| crystal | symmetry | method | atomic volume [A^3/atom] |
|---|---|---|---|
| YScBiSe | R3m, No. 160 | r2SCAN+rVV10 | 25 |